With r2SCAN meta-GGA, we obtain for TiP2 (titanium diphosphide) (#62) a crystal density of 4.28 g cm⁻³, a cohesive energy per atom of 4.70 eV atom⁻¹ and a N(EF) of 0.20 per eV per atom. When TiP2 (phase not stated) is measured, the density is 4.272 g/cm³ (X-ray).

Calculations on ordered W0.5Mo0.5S4 (#7) with r²SCAN+D4 yield a crystal density of 3.81 g cm⁻³ and a formation energy with respect to competing phases of 20 meV atom⁻¹.

Calculations on GeO6PdTe (#149) with r2SCAN meta-GGA yield a crystal density of 6.50 g cm⁻³, a formation energy with respect to competing phases of 30 meV atom⁻¹ and a cohesive energy per atom of 4.15 eV atom⁻¹.

With r²SCAN+rVV10, we obtain for Si33Se67 glass (remark: a learned potential made the glass) a volumetric mass density of 3.25 g cm⁻³.

With r2SCAN meta-GGA, we obtain for Au7Pd3 (#12) a crystal density of 16.91 g cm⁻³, a formation energy with respect to competing phases of 11 meV atom⁻¹, a cohesive energy per atom of 3.72 eV atom⁻¹ and a N(EF) of 0.32 per eV per atom.

Calculations on Mg2MnNiO4 (#123) with r²SCAN+U yield a crystal density of 4.84 g cm⁻³ and a formation energy with respect to competing phases of 39 meV atom⁻¹.

With r2SCAN meta-GGA, we obtain for CdSb4Si2Zn (#82) a crystal density of 5.18 g cm⁻³, a formation energy with respect to competing phases of 62 meV atom⁻¹ and a cohesive energy per atom of 2.75 eV atom⁻¹.

With r²SCAN+rVV10, we obtain for Mo2S3Se2Te3W2 (#6) a crystal density of 7.637 g cm⁻³, an average nearest-neighbor distance of 2.498 Å, a cell parameter a of 5.729 Å, a lattice parameter b of 3.341 Å, a lattice parameter c of 13.61 Å and a β (conventional cell) of 92.94 °.

Calculations on AlNb3O8 (#115) with r2SCAN meta-GGA yield a crystal density of 4.85 g cm⁻³, a cohesive energy per atom of 6.64 eV atom⁻¹ and a N(EF) of 0.254 per eV per atom.

With r2SCAN meta-GGA, we obtain for GaMgMn (#11) a crystal density of 4.80 g cm⁻³.

With r2SCAN meta-GGA, we obtain for cubic double perovskite strontium aluminum tantalate a crystal density of 6.74 g cm⁻³, a formation energy with respect to competing phases of -55 meV atom⁻¹ and a cohesive energy per atom of 6.59 eV atom⁻¹.

With r2SCAN meta-GGA, we obtain for Zr61Ni29B10 glass (remark: a learned potential made the glass) a mass per unit volume of 6.918 g cm⁻³, a CN_avg of 11.923, an avg. bond length of 2.923 Å and an energy of formation ΔEf of -0.229 eV atom⁻¹.